First-principles data

1. 1T-TiSe2: HSE06+D3(BJ) N(E) within ~0.2 eV of EF 0.084 states/eV per atom
2. YSc2Rh4Zn (No. 166): r2SCAN shortest Sc–Rh bond length 2.57 Å, shortest Rh–Zn bond length 2.68 Å, shortest Y–Rh bond length 2.81 Å
3. Ca2Pd2Bi3 (No. 12): r2SCAN+rVV10 g(EF) 0.44 per eV per atom
4. La5Mn3N8 (Pmmm), double counting: following, kelvin: 600: PBEsol+DMFT at 600 K magnetic-ion PDOS normalized to the total DOS at the poorer DMFT gap edge (0 when the gap is absent or determined by a wide band) 0.00 %
5. MgMn4Be10As10 (No. 12), temperature: 300: Boltzmann equation in the hybrid HSE06 mean relative phonon linewidth at 300 K (BTE, HSE06) 1.93 %
6. L12 Cu3Ag (No. 221), dilute Mn impurity: r2SCAN (remark: it replaces Ag) dissolution energy at saturation -0.17 eV, volume change -2.2 Å³ per solute atom, solute magnetic moment 4.0 μB
7. La2Ir3ZnGa4 (No. 115): r2SCAN elastic tensor component C11 143 GPa, elastic tensor component C12 113 GPa, elastic tensor component C13 115 GPa, elastic tensor component C33 161 GPa, elastic tensor component C44 38.0 GPa, elastic tensor component C66 8.9 GPa
8. LaBiS3 (P21/m): r2SCAN+rVV10 E_f -1.5 eV per atom
9. Ca3La2Co6 (No. 166): PBEsol (remark: the magnetic order is undecided) maximum local moment m_max 0.93 μB, magnetisation μ0M 0.00 T, magnitude of the spin polarisation P at the Fermi energy 0.00 %, FM stabilisation energy against the most favourable competing order -2 meV per magnetic atom
10. Ag2InGaTe4 (I-42m): PBEsol minimum optical phonon frequency ω_min at the Γ point (imaginary modes negative) 33.25 1/cm, directionally averaged lattice thermal conductivity κL at 300 K 2.372 W m⁻¹ K⁻¹, in-plane (⊥ c) lattice thermal conductivity at 300 K 2.532 W m⁻¹ K⁻¹, κph ∥ c at 300 K 2.051 W m⁻¹ K⁻¹, κl,avg (300 K, no isotope scattering) 2.387 W m⁻¹ K⁻¹
11. junction between InGaP (31.25% In) and AlGaP (37.5% Al), (110) orientation, at the in-plane lattice constant of In0.3125Ga0.6875P: HSE06+SOC barrier height for electrons going from In0.3125Ga0.6875P to Al0.375Ga0.625P -0.209 eV, barrier height for holes going from In0.3125Ga0.6875P to Al0.375Ga0.625P 0.141 eV, calculated energy gap of In0.3125Ga0.6875P 2.15 eV, calculated energy gap of Al0.375Ga0.625P 2.08 eV
12. Ca4MgAl2Si3O14 (No. 1): r2SCAN max. EO coefficient rij 1.56 pm/V, maximum n³r 7.23 pm/V, highest n³r normalized by the relative permittivity in the field direction 0.65 pm/V
13. Cu2Ag3 (C2/m): r2SCAN real permittivity ε′ at 633 nm -14, absorptive part ε2 of the complex permittivity for 633 nm light 3.7
14. ordered Mg0.75Zn0.25Pd (No. 139): r2SCAN room-temperature resistivity 4 μΩ cm
15. La2MgSn2 (No. 127): r2SCAN real permittivity ε′ at 633 nm 5.6, absorptive part ε2 of the complex permittivity for 633 nm light 21
16. La2AgSi3 (No. 187): optB88-vdW E_f -0.6 eV per atom
17. C6H6LiNO4 (P21/c): r2SCAN+rVV10 elastic tensor component C11 30.6 GPa, elastic tensor component C12 19.7 GPa, elastic tensor component C13 26.7 GPa, elastic tensor component C22 41.2 GPa, elastic tensor component C23 20.1 GPa, elastic tensor component C33 43.1 GPa
18. V2MnB2 (No. 71): r2SCAN plasma frequency 3.32 eV, rms Fermi velocity ⟨v_F²⟩^(1/2) 2.79 ×10⁵ m/s, bulk resistivity × electron mean free path 13.4 ×10⁻¹⁶ Ω m², minimum plasma frequency 3.06 eV, max. plasma freq. 3.53 eV, resistivity × MFP along the best axis 12.1 ×10⁻¹⁶ Ω m²
19. CaHf5N6 (No. 12): r2SCAN electric field gradient Vzz at Ca -0.35 ×10²¹ V/m², EFG asymmetry parameter η at the Ca site 0.41, absolute value of eQV_zz/h at the calcium nucleus 0.347 MHz, highest NQR transition frequency for Ca 0.073 MHz
20. ordered Ga0.5Al0.5O (No. 166): r2SCAN volume 10 Å^3/atom
21. Li12PtPa3Se16 (No. 5): HSE06 calculated Eg 1.0 eV
22. SmNbN2 (No. 62): HSE06 (remark: 4f levels left out) calculated Eg 0.0 eV
23. TiAl(101) on LaAlO3(10−10) (rhombohedral perovskite type): r2SCAN+rVV10 with HSE06 band edges electron barrier height 1.31 eV
24. ordered Hf0.5Ti0.5O2 (No. 65): r2SCAN elastic tensor component C11 471 GPa, elastic tensor component C12 20.9 GPa, elastic tensor component C13 194 GPa, elastic tensor component C22 482 GPa, elastic tensor component C23 122 GPa, elastic tensor component C33 487 GPa